Within HSE06 hybrid DFT, cubic Ac₄Se₃SCl₄ (P-43m) (remark: doubtful: it includes the strain energy of another functional's geometry) is found to have an alloy formation enthalpy from the F-43m parent compounds AcSCl and AcSeCl of 2.261 meV/atom.